DFT results

- Ba3 Sb4 Zn2 [C2/m]: PBEsol minimum optical phonon frequency ω_min at the Γ point (imaginary modes negative) 47.44 1/cm
- rock-salt scandium monoantimonide [Fm3̄m]: PBEsol, harmonic PBEsol frequency of the lowest zone-center optical mode (imaginary given as negative) 222 1/cm, highest Γ-point phonon frequency without LO-TO splitting (PBEsol) 222 1/cm, PBEsol-calculated frequency of the lowest-lying cell-doubling phonon (negative for an unstable mode) 67 1/cm, GGA-PBEsol frequency of the leading phonon instability (negative, 0 if absent) 0 1/cm, highest phonon frequency calculated with PBEsol 240 1/cm, average phonon wavenumber in GGA-PBEsol 153 1/cm